Calculations on CoRu6 in R-3m with vdW-DF2 (remark: another spin order may be lower) yield a magnetic moment of 0.86 μB/formula unit.
With r²SCAN+U, we obtain for Cs2CeInCl6 in Pmmn a magnetic moment of 1.0 μB/formula unit.
With r²SCAN+rVV10, we obtain for InVO4 in Cmcm a magnetic moment of 0.00 μB/formula unit.
Calculations on MnFeVO4 in Imma with r²SCAN+U yield a magnetic moment of 2.00 μB/formula unit.
With r²SCAN+rVV10, we obtain for Pb3Ge10Te10S3 in R3 a magnetic moment of 0.00 μB/formula unit.
With DFT-LDA, we obtain for MoWOF8 in Cm (remark: another spin order may be lower) a magnetic moment of 1.85 μB/formula unit.
With AM05, we obtain for ScMnNi4 in F-43m a magnetic moment of 5.31 μB/formula unit.
With DFT (PBEsol), we obtain for EuPd3 in Pm-3m (remark: other calculations of this phase find no net moment) a magnetic moment of 6.36 μB/formula unit.
Calculations on Nb3Rh4Pd2B6 in P1 with DFT (r2SCAN) yield a magnetic moment of 0.00 μB/formula unit.
With DFT (r2SCAN), we obtain for ErHfN2 in Fd-3m (remark: 4f moments left out) a magnetic moment of 0.00 μB/formula unit.
With LDA (VWN), we obtain for Heusler TiCo2Sn (remark: doubtful: the smearing may have much effect on the result) a magnetic moment of 1.60 μB/formula unit.
Calculations on CuV2O6 in P-1 with hybrid DFT (HSE06) yield a magnetic moment of 1.00 μB/formula unit.
With DFT (r2SCAN), we obtain for Mo2TcAlSi5 in I4mm a magnetic moment of 0.00 μB/formula unit.
Calculations on Li5Sc2Cu5Al3 in P3m1 with DFT (PBE) yield a magnetic moment of 0.00 μB/formula unit.
With DFT (r2SCAN), we obtain for CsRbGa2TaO5(AsO4) in P212121 a magnetic moment of 0.00 μB/formula unit.
With r²SCAN+rVV10, we obtain for ScNb4Se8 in P63/mmc (remark: the magnetic order is undecided) a magnetic moment of 0.44 μB/formula unit.
With r²SCAN+rVV10, we obtain for RaHfS3 in I4/mcm a magnetic moment of 0.00 μB/formula unit.
Calculations on Pt2B in Pnnm with DFT (r2SCAN) yield a magnetic moment of 0.00 μB/formula unit.
Calculations on RaMn2As2 in I4/mmm with DFT (r2SCAN) yield a magnetic moment of 0.00 μB/formula unit.
Calculations on Co2FeAl in P4/mmm with TM yield a magnetic moment of 4.92 μB/formula unit.
With DFT (PBEsol), we obtain for Pt3Co4Ni in Pm (remark: another spin order may be lower) a magnetic moment of 8.98 μB/formula unit.
Calculations on ScZr2N3 in I4/mmm with DFT (r2SCAN) yield a magnetic moment of 0.00 μB/formula unit.
With DFT (r2SCAN), we obtain for Fe3CoPtNi5 in Pm (remark: another spin order may be lower) a magnetic moment of 14.31 μB/formula unit.
Calculations on La3TlN in Pm-3m with DFT (r2SCAN) yield a magnetic moment of 0.00 μB/formula unit.